First-principles data

Formula  Symmetry  Functional  Result
PbBiO2I  Cmcm  r²SCAN  O-site V_zz -3.48 ×10²¹ V/m²; EFG asymmetry parameter η at the O site 0.77; absolute value of eQV_zz/h at the oxygen nucleus 2.16 MHz; highest nuclear quadrupole resonance frequency of oxygen 0.592 MHz; I-site V_zz 9.21 ×10²¹ V/m²; EFG asymmetry parameter η at the I site 0.04
YbHgPb  P63/mmc  r²SCAN  enthalpy of formation -0.41 eV/atom